DFT results

monoclinic FePdF6 (iron palladium fluoride) (C2/c); a study of an altermagnet's splitting in HSE06 (with r2SCAN+U's k-mesh correction) (remark: from a coarse k-mesh); average altermagnetic splitting ⟨ΔE⟩ from HSE06: 0.059 eV
tetragonal AlV2O4 (aluminum vanadium oxide) (I4_1/amd); HSE06; average altermagnetic splitting ⟨ΔE⟩ from HSE06: 0.212 eV
orthorhombic CuVMoI6 (copper vanadium molybdenum iodide) (Fdd2); HSE06; average altermagnetic splitting ⟨ΔE⟩ from HSE06: 0.030 eV
NiWO4 (P2/c); a test of r2SCAN's magnetic order (no splitting calculated) (remark: not an altermagnet); average altermagnetic splitting ⟨ΔE⟩ from HSE06: 0.000 eV